Simulation summary

Within r²SCAN+rVV10, C13H7CdNO5 in P-1 is found to have a ΔE_f of -0.37 eV atom⁻¹.
Within DFT (r2SCAN), LiAlSi2O6 in C2/c is found to have a ΔE_f of -3.03 eV atom⁻¹. Experimentally, it has a formation enthalpy of -730.1 kcal/mol (α spodumene, 298 K).
A randomly substituted solid solution of ZrHfSi in I4/mcm was studied in DFT (r2SCAN), where its ΔE_f equals -0.81 eV atom⁻¹.
Within revPBE, YAl2 in Fd-3m is found to have a ΔE_f of -0.53 eV atom⁻¹. In the lab, it shows a formation enthalpy of -151 kJ/mol, or -0.523 eV/atom (298 K).
LaSc3As2P2 in Cmmm (1:1 superlattice) was studied in DFT (r2SCAN), where its ΔE_f equals -1.62 eV atom⁻¹.
Within r²SCAN+rVV10, CoIrPt4Al8 in C2/m (remark: doubtful: it includes the strain energy of another functional's geometry) is found to have a ΔE_f of -0.97 eV atom⁻¹.
Within r²SCAN+rVV10, KSbPo2 in C2/c is found to have a ΔE_f of -0.43 eV atom⁻¹.
Within OFR2, Fe5Co2 in R-3m is found to have a ΔE_f of -0.08 eV atom⁻¹.